{"compound": "Au2Cs3RbSb2", "space_group": "Pm", "method": "r2SCAN+rVV10", "average Bader charge of Cs [e]": 0.71, "average Bader charge of Rb [e]": 0.74, "average Bader charge of Au [e]": -0.71, "average Bader charge of Sb [e]": -0.73}
{"compound": "CCuNa2O7P", "space_group": "P21/m", "method": "r2SCAN", "Na-site V_zz [×10²¹ V/m²]": 0.87, "η of the EFG at Na": 0.96, "absolute value of the nuclear quadrupole coupling constant of sodium [MHz]": 2.20, "highest NQR transition frequency for Na [MHz]": 1.26, "Cu-site V_zz [×10²¹ V/m²]": 4.21, "η of the EFG at Cu": 0.48}